Crystal, Symmetry, System, Theory, Remark, Transition level ε(6-/7-) measured from the VBM [eV]
HfO2, Pca21, Sr on Hf's site next to Ta on Hf's site, PBE0, some electrons of Sr_Hf–Ta_Hf(-6) may be the host's own; Sr_Hf–Ta_Hf(-6) may not be converged; Sr_Hf–Ta_Hf(-7) may not be converged; some electrons of Sr_Hf–Ta_Hf(-7) may be the host's own, 6.35